Simulation summary

We ran DFT (r2SCAN) on LaTa2N4 (Cmcm) and found that its L* is 63, its redness (a*) is 2, its CIE 1976 b* coordinate is -2 and its colour coordinate C* (CIELAB) is 3.